Within r²SCAN0, Sr7Zr8Sb(BO3)16 in P1 is found to have a calculated band gap of 3.4 eV. Within HSE12, Ta8V8Fe5Co3 in P422 is found to have a calculated band gap of 0.0 eV. As on Se's site in ullmannite-type IrSbSe in P213 (in the growth that favours it most) was studied in r²SCAN with HSE06 band edges, where its formation energy with Fermi level in mid gap equals 0.33 eV. Within r²SCAN+U+rVV10, NiS2O6F2 in P-3 is found to have a bulk over shear modulus of 1.19, a longitudinal sound speed of 4.21 km/s, a transverse sound speed of 2.65 km/s, a mean sound speed of 2.92 km/s, a Debye temperature of 374 K and a minimum lattice thermal conductivity of 0.98 W/(m K). BaNbO(IO3)5 in Cc, No. 9 was studied in r²SCAN, where its mean Bader charge (Ba) equals 1.72 e, its mean Bader charge (Nb) equals 2.84 e, its mean Bader charge (I) equals 2.72 e and its mean Bader charge (O) equals -1.13 e. Within r²SCAN, the Mn-Fe-Ga compound Mn4Fe2Ga3 in P-3m1, No. 164 (remark: metallic, and in good metals electrons carry most of the heat) is found to have a bulk over shear modulus of 2.15, a longitudinal sound speed of 4.64 km/s, a transverse sound speed of 2.48 km/s, a mean sound speed of 2.77 km/s, a Debye temperature of 346 K and a minimum lattice thermal conductivity of 0.94 W/(m K). Within r²SCAN, radium barium niobium oxide (RaBa4Nb2O9) in I4mm, No. 107 is found to have a magnetic moment of 0.0 μB/atom. Within r²SCAN, the Ca-Pd-Ag compound Ca4PdAg3 in Pmm2, No. 25 is found to have a states at the Fermi level of 0.45 per eV per atom.